tetragonal BaCa₂Zn in P4mm | r²SCAN | interband ε2 (0.5 eV) 53 | interband ε2 (0.75 eV) 46 | interband ε2 (1 eV) 33 | interband ε2 (1.25 eV) 26 | interband ε2 (1.5 eV) 17 | interband ε2 (2 eV) 7.6
monoclinic Be₂HgZn₃S₆ (1 0 0) in C2, d_slab = 11.1 Å | GGA-PBEsol | calculated smallest direct gap 2.214 eV
hexagonal Ca₆RuGa₂ in P-62m | r²SCAN | states at the Fermi level per eV per atom of its element (Ca 3d) 0.30 | states at the Fermi level per eV per atom of its element (Ru 4d) 0.27 | states at the Fermi level per eV per atom of its element (Ga 4s) 0.030 | states at the Fermi level per eV per atom of its element (Ga 4p) 1.13
orthorhombic Ca₂NiGe₃ in Pmm2 | r²SCAN | shear modulus 37.2 GPa | Young's modulus 93.7 GPa | Poisson ratio 0.26 | density 4.65 g/cm³ | hydrostatic bulk modulus 61.2 GPa | universal anisotropy index 0.77
SrCaMgSbP in Cmc21, electrons | HSE06 with spin–orbit coupling | Seebeck coefficient at 600 K (doping 1e+18 per cm³) -491 μV/K | Seebeck coefficient at 600 K (doping 1e+19 per cm³) -296 μV/K | Seebeck coefficient at 600 K (doping 1e+20 per cm³) -129 μV/K | Seebeck coefficient at 600 K (doping 1e+21 per cm³) -51 μV/K
monoclinic Tl₂ThSnTe₄ in P2/m | HSE | calculated least direct gap 1.12 eV | calculated band gap with spin-orbit coupling 0.96 eV | calculated least direct gap with spin-orbit coupling 1.09 eV
trigonal Cs₂Sn(PO₄)₂ in P-3 | r²SCAN | energy above hull 0.0 meV/atom | cohesive energy 4.96 eV/atom | density 4.20 g/cm³ | formation energy with spin-orbit coupling -2.337 eV/atom
tetragonal LaMoMnSi₂ in I-4m2 | r²SCAN | states at the Fermi level per eV per atom of its element (La 5d) 0.56 | states at the Fermi level per eV per atom of its element (La 4f) 0.056 | states at the Fermi level per eV per atom of its element (Mo 4d) 1.02 | states at the Fermi level per eV per atom of its element (Mn 3d) 0.51 | states at the Fermi level per eV per atom of its element (Si 3p) 0.14
rhombohedral SrPbSe₂ in R-3m | HSE06 with spin-orbit coupling where it matters, averaged at 300 K | mean hole mass in HSE06 0.36 mₑ
Ba3Mg4Au4 in I-43m | r²SCAN | colour CIELAB (L*) 82 | colour CIELAB (a*) 3 | colour CIELAB (b*) -1 | colour CIELAB (C*) 3
monoclinic MnAu₂Br₆ in C2/c | r²SCAN+U+rVV10 | field gradient Vzz (Mn) 6.39 ×10²¹ V/m² | field gradient's asymmetry (Mn) 0.07 | quadrupole coupling size (Mn) 51.0 MHz | highest NQR line (Mn) 15.3 MHz
half-Heusler HfIrSb, hole transport | HSE06 with spin–orbit coupling | Seebeck coefficient at 300 K (doping 1e+18 per cm³) 479 μV/K | Seebeck coefficient at 300 K (doping 1e+19 per cm³) 285 μV/K | Seebeck coefficient at 300 K (doping 1e+20 per cm³) 117 μV/K | Seebeck coefficient at 300 K (doping 1e+21 per cm³) 38 μV/K
Zr2Pt4Zn3 in C2/m | r²SCAN | volume 16.0 Å³ per atom
orthorhombic Sc₂Rh₄GeSi in Amm2 | r²SCAN | elastic constant (C44) 86.7 GPa | elastic constant (C55) 72.6 GPa | elastic constant (C66) 72.2 GPa
orthorhombic Y₂Te₃ in Fddd | HSE | calculated least direct gap 1.28 eV | density 5.29 g/cm³ | energy above competing phases -106 meV/atom
tetragonal HfNb₂Pd₅Pt₄ in I4/mmm | r²SCAN | colour CIELAB (L*) 78 | colour CIELAB (a*) 1 | colour CIELAB (b*) -6 | colour CIELAB (C*) 6
Ti2V2Al in I4/mmm | r²SCAN | field gradient Vzz (Ti) 0.94 ×10²¹ V/m² | field gradient's asymmetry (Ti) 0.35 | quadrupole coupling size (Ti) 5.60 MHz | highest NQR line (Ti) 1.18 MHz | field gradient Vzz (V) 1.82 ×10²¹ V/m² | field gradient's asymmetry (V) 0.27
orthorhombic YIr₂Ga₃ in Cmcm | r²SCAN | states at the Fermi level 0.33 per eV per atom
tetragonal Ba₂TaSe₂S₂ in I4/mmm | r²SCAN+rVV10 | band centre from the Fermi level (filled shells, S 3p) -4.34 eV
tetragonal MnCo₂Al₃ in P4/mmm | r²SCAN | energy of formation -0.45 eV per atom
rhombohedral Sn₇Ge₉O₂₄ in R3 | r²SCAN+rVV10 (remark: no self-trapped carrier was found) | hole self-trapping energy 0.00 eV
rhombohedral La₃BiTe₃ in R-3, hole transport | r²SCAN with spin–orbit coupling (remark: The undoped crystal's own electrons and holes change the coefficient by 10 μV/K or more up to 10¹⁹ per cm³ at 600 K and up to 10²⁰ at 900 K, and the second set's often at heavier doping and lower temperature too. Those values, of which some even have their sign reversed, hang on the gap, and on giving electrons and holes the same relaxation time. r2SCAN usually makes a gap too narrow. HSE06 gives these bands a gap of 0.49 eV) | Seebeck coefficient at 600 K (doping 1e+18 per cm³) 24 μV/K | Seebeck coefficient at 600 K (doping 1e+19 per cm³) 340 μV/K | Seebeck coefficient at 600 K (doping 1e+20 per cm³) 211 μV/K | Seebeck coefficient at 600 K (doping 1e+21 per cm³) 55 μV/K
ScPt5 in C2/m | r²SCAN | colour CIELAB (L*) 81 | colour CIELAB (a*) 0.00 | colour CIELAB (b*) 0.00 | colour CIELAB (C*) 1
orthorhombic Ba₂HfSe₃S in Immm | r²SCAN and r²SCAN+rVV10 | static permittivity 30.0
trigonal Ba₃In₂WO₉ in P-3m1 | r²SCAN | nearest neighbours (W–O) 1.93 Å | nearest neighbours (In–O) 2.09 Å | nearest neighbours (Ba–O) 2.83 Å
orthorhombic CuAu₂Al₂ in Pmmn | r²SCAN | volume 16.7 Å³ per atom
orthorhombic MgCu₅In₇ in Imm2 | r²SCAN | colour CIELAB (L*) 91 | colour CIELAB (a*) 0.00 | colour CIELAB (b*) 1 | colour CIELAB (C*) 1
triclinic C₁₂H₈N₂Se₄ in P-1 | DFT-LDA | mean electron mass 0.50 electron masses
NiB12H12 in C2/c | r²SCAN+rVV10 | calculated band gap 1.76 eV
hexagonal LaZn₅ in P6/mmm | r²SCAN | mean on site force constant (La) 100 N/m | mean on site force constant (Zn) 73 N/m
monoclinic Sr₂Ir₃Ga₉ in C2/c | r²SCAN | mean ε2 of the transitions between bands from 800 to 2500 nm 29.1 | mean absorption of a small sphere in water from 700 to 1350 nm 5.4 μm² per μm³ | mean absorption of a small sphere in water from 400 to 700 nm 11.6 μm² per μm³
chalcopyrite-type ZnSiP₂ (1 0 1), outermost layer half a layer of P, subsurface Zn, from the bulk band edges | HSE | surface ionization energy 5.42 eV